Calculated properties

With r2SCAN, we obtain for FePSe (space group No. 14) (at 600 kelvin) a single-grain lattice thermal conductivity κl (a axis, 100 nm grain) of 9.2 W/m·K, a κL along b in a single 100 nm grain of 11 W/m·K and a lattice thermal conductivity κL of an individual 100 nm crystallite along the c axis of 11 W/m·K.